Computed values

ZnAuPd2Sc4 (R-3m)
functional: r2SCAN meta-GGA
compression modulus: 108 GPa

AuRuV (P4/nmm)
functional: r2SCAN meta-GGA
DOS at EF: 0.49 per eV per atom

AuSbTeO6 (P-31c)
functional: r2SCAN meta-GGA
perceptual lightness L*: 44
a* coordinate in CIELAB color space: -2
colour coordinate b*: 8
C*ab: 8

MnCsP (P4/nmm)
functional: r2SCAN+rVV10
single-crystal elastic constant C11: 74.1 GPa
single-crystal elastic constant C12: 2.9 GPa
single-crystal elastic constant C13: 15.4 GPa
single-crystal elastic constant C33: 26.4 GPa
single-crystal elastic constant C44: 19.3 GPa
single-crystal elastic constant C66: 33.9 GPa

InTlK2Br6 (R3)
functional: r2SCAN+rVV10
energy above the hull (EAH): 33 meV/atom
energy of cohesion: 2.94 eV atom⁻¹
crystal density: 4.08 g/cm³
formation energy E_f calculated with spin–orbit coupling (SOC): -1.350 eV atom⁻¹

Ir4Fe (C2/m), -3% biaxial strain in the (001) plane
functional: r2SCAN meta-GGA
DOS near EF (about ±0.4 eV): 0.733 states/eV per atom
largest single-site spin moment (m_max): 2.962 μB

NiTa2B2 (P4/mbm)
functional: r2SCAN meta-GGA
mean imaginary part of the interband dielectric function from 800 to 2500 nm: 30

BeMgO2 (Pna21), Be-site Li (Li_Be)
functional: r2SCAN with HSE06 band edges
remark: further charges may be stable
ε(0/-) − Ev: 2.05 eV
Ec − ε(0/-): 4.50 eV

Cs2Ac2ZrSe6 (C2/m), Ac on Cs's site
functional: HSE06 hybrid DFT
remark: further charges may be stable
ε(2+/+) − Ev: 2.29 eV
Ec − ε(2+/+): 0.39 eV

BiNiF6 (P312)
functional: r2SCAN+U
E_form: -2.2 eV atom⁻¹

film of Rh (111) on fluorite-type PbF2 (110)
functional: r2SCAN+rVV10 with HSE06 band edges
n-type Schottky barrier height: 2.75 eV

Ba6AsP3 (R3)
functional: r2SCAN+rVV10
average net Bader charge per Ba atom: 1.29 e
average net Bader charge per As atom: -1.92 e
average net Bader charge per P atom: -1.95 e

P4/mmm SrNb4O6(001) on Ccce AuSn4(010)
functional: r2SCAN+rVV10
interface separation energy: 1.07 J m-2
minimum interfacial distance: 3.37 angstrom
contact potential difference Φ(SrNb4O6) − Φ(AuSn4): -2.32 eV

rock-salt AgF (Fm-3m)
functional: r2SCAN+SOC
remark: The undoped crystal's own electrons and holes change the coefficient by 10 μV/K or more up to 10²¹ per cm³ at 300 K, up to 10²¹ at 600 K and up to 10²¹ at 900 K, and the second set's often at heavier doping and lower temperature too. Those values hang on the overlap, and on giving electrons and holes the same relaxation time. r2SCAN can close a real gap. HSE06 gives these bands a gap of 1.31 eV
number density of carriers of each sign without doping at room temperature: 7.7e+19 per cm³
number density of carriers of each sign without doping at 600 K: 1.6e+20 per cm³
number density of carriers of each sign without doping at 900 K: 2.5e+20 per cm³

ZrF4 (P21/c), interstitial H atom (H_i), in the growth that favours it most
functional: r2SCAN with HSE06 band edges
defect formation energy at the valence band maximum (q = +1): -3.91 eV
defect formation energy at the valence band maximum (q = 0): 2.48 eV
defect formation energy at the valence band maximum (q = -1): 9.01 eV

Cu2K3O4 (Cmcm)
functional: HSE06 hybrid DFT
ε∞: 3.33
refractive index: 1.82
linear birefringence: 0.460
normal-incidence reflectivity from ε∞: 0.085
electronic polarizability: 15.4 Å³ per formula unit

Li3Rb3Sb2 (R-3m)
functional: r2SCAN+SOC
magnitude of the valence-band spin splitting: 0.00 meV
α (VB spin splitting): 0.00 eV Å
conduction-band spin splitting Δc: 0.00 meV
spin-splitting coefficient αCB: 0.00 eV Å

GaAgSe2 (P42/m)
functional: DFT (PBEsol)
E_form: -0.3 eV atom⁻¹
observed: GaAgSe2 (I-42d): formation enthalpy -239.4 kJ/mol (298 K, EMF)

vacancy-ordered double perovskite Cs2TeBr6, on the r2SCAN+rVV10 structure
functional: LC-ωPBE
calculated smallest direct band-gap energy Eg,dir: 6.97 eV

rock-salt MgSe, native Se interstitial (Se_i), in the growth that favours it most
functional: r2SCAN with HSE06 band edges
E_form (EF at midgap): 2.56 eV

CuGd2LaO6 (P-1)
functional: r2SCAN+U
shear elastic modulus: 45 GPa
elastic modulus (E): 120 GPa

C13H10ClNO3S (P-1)
functional: r2SCAN+rVV10
electron DOS effective mass: 9.2 m₀
effective density of states in the conduction band at room temperature: 6.9e+20 per cm³
energy separation to the next conduction band: 0.01 eV
valence-band hole effective mass: 18 m₀
valence band DOS mass: 11 m₀
valence band effective density of states Nv at room temperature: 9.6e+20 per cm³

Sc3LaS6 (P21/m)
functional: HSE06+SOC
σ/τ (undoped, best-conducting axis, 900 K): 0.00071 ×10¹⁸ per Ω m s
second-largest principal value of intrinsic σ/τ at 900 K: 0.00067 ×10¹⁸ per Ω m s
relaxation-time-normalized conductivity at 900 K (undoped, third-highest principal value): 0.00033 ×10¹⁸ per Ω m s

AlCu2Yb2 (Immm)
functional: r2SCAN meta-GGA
interband part of Im ε(ω) at a photon energy of 0.5 eV: 80
interband part of Im ε(ω) at a photon energy of 0.75 eV: 83
interband part of Im ε(ω) at a photon energy of 1 eV: 47
interband part of Im ε(ω) at a photon energy of 1.25 eV: 39
interband part of Im ε(ω) at a photon energy of 1.5 eV: 28
interband part of Im ε(ω) at a photon energy of 2 eV: 16